r2SCAN+rVV10 and r2SCAN run on AsIn₃Te₄Zn (P1) (remark: signs depend on the cell's orientation) finished: piezoelectric coefficient d31 = 1.0 pC/N, piezoelectric coefficient d32 = -0.1 pC/N, piezoelectric coefficient d33 = -0.3 pC/N, piezoelectric coefficient d34 = -1.7 pC/N, piezoelectric coefficient d35 = 2.3 pC/N, piezoelectric coefficient d36 = 2.7 pC/N
r²SCAN run on AsO₂₄P₆Ta₃ (R3) (remark: signs depend on the cell's orientation) finished: piezoelectric coefficient d11 = -9.1 pC/N, piezoelectric coefficient d14 = 1.1 pC/N, piezoelectric coefficient d15 = -1.1 pC/N, piezoelectric coefficient d22 = -7.8 pC/N, piezoelectric coefficient d31 = -2.1 pC/N, piezoelectric coefficient d33 = 4.4 pC/N
r2SCAN+U and HSE06 run on FeSe₄V₂ (Cm) (remark: signs depend on the cell's orientation) finished: piezoelectric coefficient d11 = -4.2 pC/N, piezoelectric coefficient d12 = -0.2 pC/N, piezoelectric coefficient d13 = 0.6 pC/N, piezoelectric coefficient d14 = 2.5 pC/N, piezoelectric coefficient d15 = -7.0 pC/N, piezoelectric coefficient d16 = -9.2 pC/N
r2SCAN+rVV10 and r2SCAN run on S₂Se (P1) (remark: signs depend on the cell's orientation) finished: piezoelectric coefficient d31 = -0.6 pC/N, piezoelectric coefficient d32 = 0.0 pC/N, piezoelectric coefficient d33 = 0.7 pC/N, piezoelectric coefficient d34 = 2.8 pC/N, piezoelectric coefficient d35 = -2.6 pC/N, piezoelectric coefficient d36 = -3.8 pC/N
r2SCAN+U and HSE06 run on AlBi₂NiO₆ (R3) (remark: signs depend on the cell's orientation) finished: piezoelectric coefficient d11 = -1.8 pC/N, piezoelectric coefficient d14 = -2.5 pC/N, piezoelectric coefficient d15 = 18.8 pC/N, piezoelectric coefficient d22 = 3.1 pC/N, piezoelectric coefficient d31 = 2.4 pC/N, piezoelectric coefficient d33 = 10.5 pC/N
r²SCAN run on 4H-SZn (P6₃mc) (remark: signs depend on the cell's orientation) finished: piezoelectric coefficient d15 = -3.0 pC/N, piezoelectric coefficient d31 = -1.0 pC/N, piezoelectric coefficient d33 = 1.7 pC/N